Simulation summary

| Compound | Symmetry | Method | Elastic constant (C11) [GPa] | Elastic constant (C12) [GPa] | Elastic constant (C44) [GPa] |
|---|---|---|---|---|---|
| L12 MnPt3 | Pm-3m | r²SCAN | 317 | 185 | 118 |